compound & space group & theory & result \\
\hline
YMn4Ga4Al4 & I4/mmm & DFT (r2SCAN) & Y 4d projected DOS at the Fermi level (states/eV per Y atom) 0.46; Mn 3d projected DOS at the Fermi level (states/eV per Mn atom) 0.86; Ga 4s projected DOS at the Fermi level (states/eV per Ga atom) 0.037; Ga 4p projected DOS at the Fermi level (states/eV per Ga atom) 0.22; Al 3p projected DOS at the Fermi level (states/eV per Al atom) 0.16 \\
Pd1 Pt1 Zn1 & No. 107 & DFT (r2SCAN) & Pd 4d projected DOS at the Fermi level (states/eV per Pd atom) 0.28; Pt 5d projected DOS at the Fermi level (states/eV per Pt atom) 0.40; Zn 3d projected DOS at the Fermi level (states/eV per Zn atom) 0.009 \\
Gd1 Hg3 & No. 194 & DFT (r2SCAN) & Gd 5d projected DOS at the Fermi level (states/eV per Gd atom) 1.02; Gd 4f projected DOS at the Fermi level (states/eV per Gd atom) 0.066; Hg 5d projected DOS at the Fermi level (states/eV per Hg atom) 0.019 \\
Al6 Au1 Ni5 & No. 65 & DFT (r2SCAN) & Ni 3d projected DOS at the Fermi level (states/eV per Ni atom) 0.41; Au 5d projected DOS at the Fermi level (states/eV per Au atom) 0.084; Al 3p projected DOS at the Fermi level (states/eV per Al atom) 0.23 \\
Au1 C1 Cr1 Sc2 & No. 123 & DFT (r2SCAN) & Sc 3d projected DOS at the Fermi level (states/eV per Sc atom) 0.40; Cr 3d projected DOS at the Fermi level (states/eV per Cr atom) 0.46; Au 5d projected DOS at the Fermi level (states/eV per Au atom) 0.091; C 2p projected DOS at the Fermi level (states/eV per C atom) 0.11 \\
Cr4SnGeC2 & P-6m2 & DFT (r2SCAN) & Cr 3d projected DOS at the Fermi level (states/eV per Cr atom) 0.74; Sn 5s projected DOS at the Fermi level (states/eV per Sn atom) 0.024; Sn 5p projected DOS at the Fermi level (states/eV per Sn atom) 0.23; Ge 4s projected DOS at the Fermi level (states/eV per Ge atom) 0.032; Ge 4p projected DOS at the Fermi level (states/eV per Ge atom) 0.39; C 2p projected DOS at the Fermi level (states/eV per C atom) 0.071 \\
Pt2 Ru1 V2 & No. 12 & DFT (r2SCAN) & V 3d projected DOS at the Fermi level (states/eV per V atom) 1.00; Ru 4d projected DOS at the Fermi level (states/eV per Ru atom) 0.66; Pt 5d projected DOS at the Fermi level (states/eV per Pt atom) 0.27 \\
Al6 Ni5 & No. 71 & DFT (r2SCAN) & Ni 3d projected DOS at the Fermi level (states/eV per Ni atom) 0.48; Al 3p projected DOS at the Fermi level (states/eV per Al atom) 0.26 \\
LaMgBi3 & Pbcm & r2SCAN+rVV10 & La 5d projected DOS at the Fermi level (states/eV per La atom) 0.43; La 4f projected DOS at the Fermi level (states/eV per La atom) 0.097; Bi 6s projected DOS at the Fermi level (states/eV per Bi atom) 0.029; Bi 6p projected DOS at the Fermi level (states/eV per Bi atom) 0.48 \\
P1 Pb1 Pd5 & No. 123 & DFT (r2SCAN) & Pd 4d projected DOS at the Fermi level (states/eV per Pd atom) 0.26; Pb 6s projected DOS at the Fermi level (states/eV per Pb atom) 0.061; Pb 6p projected DOS at the Fermi level (states/eV per Pb atom) 0.49; P 3p projected DOS at the Fermi level (states/eV per P atom) 0.35 \\
Sc1 Y2 & No. 8 & DFT (r2SCAN) & Y 4d projected DOS at the Fermi level (states/eV per Y atom) 0.75; Sc 3d projected DOS at the Fermi level (states/eV per Sc atom) 0.76 \\
Bi1 Mg1 Pt5 & No. 123 & DFT (r2SCAN) & Pt 5d projected DOS at the Fermi level (states/eV per Pt atom) 0.46; Bi 6s projected DOS at the Fermi level (states/eV per Bi atom) 0.024; Bi 6p projected DOS at the Fermi level (states/eV per Bi atom) 0.26 \\
Pr1 S6 Yb3 & No. 11 & r2SCAN+rVV10 & Pr 5d projected DOS at the Fermi level (states/eV per Pr atom) 0.030; Yb 5d projected DOS at the Fermi level (states/eV per Yb atom) 0.028; Yb 4f projected DOS at the Fermi level (states/eV per Yb atom) 1.30; S 3p projected DOS at the Fermi level (states/eV per S atom) 0.18 \\
B2 Pt5 & No. 15 & DFT (r2SCAN) & Pt 5d projected DOS at the Fermi level (states/eV per Pt atom) 0.30; B 2p projected DOS at the Fermi level (states/eV per B atom) 0.16 \\
Mg1 Rh2 Sc1 & No. 123 & DFT (r2SCAN) & Sc 3d projected DOS at the Fermi level (states/eV per Sc atom) 0.25; Rh 4d projected DOS at the Fermi level (states/eV per Rh atom) 0.35 \\
Sr2NiPdAl4 & Amm2 & DFT (r2SCAN) & Sr 4d projected DOS at the Fermi level (states/eV per Sr atom) 0.45; Ni 3d projected DOS at the Fermi level (states/eV per Ni atom) 0.35; Pd 4d projected DOS at the Fermi level (states/eV per Pd atom) 0.14; Al 3p projected DOS at the Fermi level (states/eV per Al atom) 0.40 \\
Al1 Ga2 Sc2 & No. 43 & DFT (r2SCAN) & Sc 3d projected DOS at the Fermi level (states/eV per Sc atom) 1.13; Ga 4s projected DOS at the Fermi level (states/eV per Ga atom) 0.038; Ga 4p projected DOS at the Fermi level (states/eV per Ga atom) 0.31; Al 3p projected DOS at the Fermi level (states/eV per Al atom) 0.19 \\
In2 Pd3 S2 & No. 166 & DFT (r2SCAN) & Pd 4d projected DOS at the Fermi level (states/eV per Pd atom) 0.37; In 5s projected DOS at the Fermi level (states/eV per In atom) 0.17; In 5p projected DOS at the Fermi level (states/eV per In atom) 0.12; S 3p projected DOS at the Fermi level (states/eV per S atom) 0.40 \\
F12 Mn4 Sr1 & No. 229 & r2SCAN+U & Sr 4d projected DOS at the Fermi level (states/eV per Sr atom) 0.002; Mn 3d projected DOS at the Fermi level (states/eV per Mn atom) 0.45; F 2p projected DOS at the Fermi level (states/eV per F atom) 0.086 \\
B1 Mg1 Ni4 & No. 191 & DFT (r2SCAN) & Ni 3d projected DOS at the Fermi level (states/eV per Ni atom) 0.72; B 2p projected DOS at the Fermi level (states/eV per B atom) 0.18 \\
Pt5Cu2 & C2/c & DFT (r2SCAN) & Pt 5d projected DOS at the Fermi level (states/eV per Pt atom) 1.03; Cu 3d projected DOS at the Fermi level (states/eV per Cu atom) 0.32 \\
CaCo2Si3 & Cmcm & DFT (r2SCAN) & Ca 3d projected DOS at the Fermi level (states/eV per Ca atom) 0.22; Co 3d projected DOS at the Fermi level (states/eV per Co atom) 0.48; Si 3p projected DOS at the Fermi level (states/eV per Si atom) 0.16 \\
Co1 Ru2 Y3 & No. 123 & DFT (r2SCAN) & Y 4d projected DOS at the Fermi level (states/eV per Y atom) 0.33; Co 3d projected DOS at the Fermi level (states/eV per Co atom) 0.28; Ru 4d projected DOS at the Fermi level (states/eV per Ru atom) 0.45 \\
Si2 V1 Zr2 & No. 127 & DFT (r2SCAN) & Zr 4d projected DOS at the Fermi level (states/eV per Zr atom) 0.67; V 3d projected DOS at the Fermi level (states/eV per V atom) 1.07; Si 3p projected DOS at the Fermi level (states/eV per Si atom) 0.079 \\
Au5 Pt1 & No. 12 & DFT (r2SCAN) & Pt 5d projected DOS at the Fermi level (states/eV per Pt atom) 0.46; Au 5d projected DOS at the Fermi level (states/eV per Au atom) 0.099 \\
Ca5Pd2Sn & I4/mcm & DFT (r2SCAN) & Ca 3d projected DOS at the Fermi level (states/eV per Ca atom) 0.42; Pd 4d projected DOS at the Fermi level (states/eV per Pd atom) 0.093; Sn 5s projected DOS at the Fermi level (states/eV per Sn atom) 0.034; Sn 5p projected DOS at the Fermi level (states/eV per Sn atom) 0.55 \\
Ru3Ir5 & Pmm2 & DFT (r2SCAN) & Ru 4d projected DOS at the Fermi level (states/eV per Ru atom) 0.90; Ir 5d projected DOS at the Fermi level (states/eV per Ir atom) 0.87 \\
Rh3Sn2Sb2 & P21/c & DFT (r2SCAN) & Rh 4d projected DOS at the Fermi level (states/eV per Rh atom) 0.45; Sn 5s projected DOS at the Fermi level (states/eV per Sn atom) 0.045; Sn 5p projected DOS at the Fermi level (states/eV per Sn atom) 0.29; Sb 5s projected DOS at the Fermi level (states/eV per Sb atom) 0.035; Sb 5p projected DOS at the Fermi level (states/eV per Sb atom) 0.44 \\
As5 Ca8 Se1 & No. 82 & r2SCAN+rVV10 & Ca 3d projected DOS at the Fermi level (states/eV per Ca atom) 0.18; As 4s projected DOS at the Fermi level (states/eV per As atom) 0.003; As 4p projected DOS at the Fermi level (states/eV per As atom) 0.95; Se 4p projected DOS at the Fermi level (states/eV per Se atom) 0.10 \\
Ac1 Ag1 Mg2 & No. 63 & DFT (r2SCAN) & Ac 6d projected DOS at the Fermi level (states/eV per Ac atom) 1.23; Ac 5f projected DOS at the Fermi level (states/eV per Ac atom) 0.16; Ag 4d projected DOS at the Fermi level (states/eV per Ag atom) 0.029 \\
Hg1 Pb1 Sr1 & No. 186 & DFT (r2SCAN) & Sr 4d projected DOS at the Fermi level (states/eV per Sr atom) 0.10; Hg 5d projected DOS at the Fermi level (states/eV per Hg atom) 0.007; Pb 6s projected DOS at the Fermi level (states/eV per Pb atom) 0.016; Pb 6p projected DOS at the Fermi level (states/eV per Pb atom) 0.13 \\
Pu1 Se1 & No. 166 & DFT (r2SCAN) & Pu 6d projected DOS at the Fermi level (states/eV per Pu atom) 0.086; Pu 5f projected DOS at the Fermi level (states/eV per Pu atom) 1.24; Se 4p projected DOS at the Fermi level (states/eV per Se atom) 0.062 \\